DFT results

r2SCAN+rVV10 with HSE06 band edges gives a Mg_i center in Mg2HgSe3 (space group Cc) (in the growth that favours it most) (remark: further charges may be stable) a defect formation energy ΔH_D,q (q = +2, E_F = E_V) of -1.11 eV.
r2SCAN with spin–orbit coupling gives CsKPdTe2 (space group Imm2) a bandgap (r2SCAN, SOC included) of 0.73 eV.
r2SCAN+U gives CaCrF4 (space group I4/mcm) a Ca phonon band center of 229 cm-1, a Cr phonon band center of 238 cm-1 and a F phonon band center of 282 cm-1.
r2SCAN+rVV10 with HSE06 band edges gives N on Te's site in Ge2TeSe (space group Pm) (in the growth that favours it most) a defect formation energy at mid-gap of 1.80 eV.
DFT-r2SCAN predicts that YCoC (space group P4/mmm) has a L* (CIELAB colour) of 74, a CIELAB a* of 0.00, a colour coordinate b* of 0.00 and a C* of 0.00.
DFT-r2SCAN gives SrPd4CuIn2 (space group R-3m) a bandwidth of hyperbolic dispersion of 0.00 eV and a mean interband ε″ (800–2500 nm) of 20.
PET-OMAD-S (machine-learned potential) predicts that PtRuCuAl3 (space group Pmm2) has a lowest Γ-point phonon frequency excluding acoustic modes (imaginary reported as negative) of 107.5 cm-1.
BLYP predicts that calcium ferrite-type SrIn2O4 has an E_f of -1.98 eV/atom.
DFT-r2SCAN gives Sc4ZrAl5 (space group P4/mmm) a C_abs/V of a small sphere in water (400–700 nm) of 14 μm²/μm³ and a C_abs/V of a small sphere in water (700–1350 nm) of 3.6 μm²/μm³.
DFT-PBEsol predicts that BeZnSeTe (space group R3m) (+3% uniaxial strain along [1-100]) has a lowest Γ-point phonon frequency excluding acoustic modes (imaginary reported as negative) of 59.94 cm-1.
WC gives WRu5 (space group P-62m) a density of states within about 0.2 eV of the Fermi energy of 0.778 states/eV per atom.
r2SCAN with spin–orbit coupling gives Ba4SiBr4 (space group C2/m) a magnitude of the valence-band spin splitting of 0.00 meV, a k-linear spin-splitting coefficient of the valence band of 0.00 eV Å, a conduction-band spin splitting Δ_c of 0.00 meV and a spin-splitting strength α in the conduction band of 0.00 eV Å.
DFT-r2SCAN predicts that ScMnRhPd (space group F-43m) has an ε_2 at 3 eV excluding the intraband (Drude) term of 11 and an ε_2 at 5 eV excluding the intraband (Drude) term of 10.
DFT-r2SCAN predicts that ZnIn2SnO6 (space group R3) has a bulk modulus of 166 GPa.
GAM gives LaScNi4In2 (space group P-6m2) an E_f of -0.25 eV/atom.
DFT-r2SCAN predicts that Ni9S8 (space group Fm-3m) has a L* (CIELAB colour) of 80, a CIELAB a* of -5, a colour coordinate b* of 2 and a C* of 6.